{"formula": "WCr2", "sg": "Fd-3m", "xc": "PBEsol+DMFT", "electronic specific heat coefficient C_el/T [mJ/(mol K²)]": 13.503}
{"formula": "BaPd6Ge4", "sg": "P-6m2", "xc": "DFT (r2SCAN)", "energy above the convex hull [meV/atom]": 33, "atomization energy per atom [eV atom⁻¹]": 4.41, "N(E_F) [per eV per atom]": 0.39, "Sommerfeld constant without mass enhancement [mJ/(mol K²)]": 10.2, "density [g cm⁻³]": 9.30}
{"formula": "Zr2NbAuN", "sg": "P4/mmm", "xc": "PBEsol+DMFT", "electronic specific heat coefficient C_el/T [mJ/(mol K²)]": 7.435}
{"formula": "D022-TiGa3", "xc": "PET-OMAD-S (machine-learned potential)", "standard entropy at 298.15 K [J/(mol K)]": 132.24}
{"formula": "La2Ni4In5", "sg": "Fmmm", "xc": "DFT (r2SCAN)", "energy above the convex hull [meV/atom]": 131, "atomization energy per atom [eV atom⁻¹]": 3.81, "N(E_F) [per eV per atom]": 0.66, "Sommerfeld constant without mass enhancement [mJ/(mol K²)]": 17.1, "density [g cm⁻³]": 7.74}
{"formula": "TaWIr3Co3", "sg": "Amm2", "case": "at 20 gigapascals", "xc": "PBEsol+DMFT", "electronic specific heat coefficient C_el/T [mJ/(mol K²)]": 17.328}
{"formula": "Sr2Zn5Ga", "sg": "Cmcm", "xc": "DFT (r2SCAN)", "energy above the convex hull [meV/atom]": 44, "atomization energy per atom [eV atom⁻¹]": 2.00, "N(E_F) [per eV per atom]": 0.56, "Sommerfeld constant without mass enhancement [mJ/(mol K²)]": 10.48, "density [g cm⁻³]": 5.51}
{"formula": "Sc6MnCo5", "sg": "Immm", "xc": "DFT (r2SCAN)", "energy above the convex hull [meV/atom]": 13, "atomization energy per atom [eV atom⁻¹]": 4.50, "N(E_F) [per eV per atom]": 0.37, "Sommerfeld constant without mass enhancement [mJ/(mol K²)]": 10.4, "density [g cm⁻³]": 5.33}
{"formula": "BaZnGa3", "sg": "I4mm", "xc": "DFT (r2SCAN)", "energy above the convex hull [meV/atom]": 13, "atomization energy per atom [eV atom⁻¹]": 2.85, "N(E_F) [per eV per atom]": 0.39, "Sommerfeld constant without mass enhancement [mJ/(mol K²)]": 4.55, "density [g cm⁻³]": 6.19}
{"formula": "BiAl(BO3)2", "sg": "R-3", "xc": "r²SCAN, harmonic", "first phonon band gap edge ratio from r2SCAN (upper/lower, 1 when there is no gap)": 1.1, "DFT-r2SCAN zero point energy [meV/atom]": 100.0, "harmonic vibrational entropy at 298 K from r2SCAN [J/(mol K)]": 151}
{"formula": "Mn2Co4GaAl", "sg": "P4/mmm", "xc": "DFT (r2SCAN)", "energy above the convex hull [meV/atom]": 7, "atomization energy per atom [eV atom⁻¹]": 4.26, "N(E_F) [per eV per atom]": 0.52, "Sommerfeld constant without mass enhancement [mJ/(mol K²)]": 9.76, "density [g cm⁻³]": 8.06}
{"formula": "Ba3CrNb2O9", "sg": "P-3m1", "xc": "r²SCAN+U", "Cv (T = 50 K) [J/(mol K)]": 48, "Cv (T = 100 K) [J/(mol K)]": 130, "Cv (T = 200 K) [J/(mol K)]": 249, "Cv (T = 298 K) [J/(mol K)]": 304, "Cv (T = 600 K) [J/(mol K)]": 354, "Cv (T = 1000 K) [J/(mol K)]": 366}